DFT results

Within r2SCAN meta-GGA, Na2MnZr2S6 (No. 12) is found to have a unit cell volume of 481.6 Å³ and a number of formula units Z of 2.